Calculated properties

crystal	space group	theory	result
Bi<sub>2</sub>InSbS<sub>6</sub>	R3m	DFT (LDA)	conventional cell volume (hexagonal axes, 30 atoms) 702.0 Å³
Cd<sub>2</sub>HgS<sub>2</sub>Se	P1	rVV10	unit cell volume 291.5 Å³; number of formula units Z 2
KNO2	P21/c	r²SCAN+rVV10	unit-cell volume 244.5 Å³; number of atoms in the cell 16
HgBeTe2	I-42d	r²SCAN+rVV10	unit cell volume 443.2 Å³; number of formula units Z 4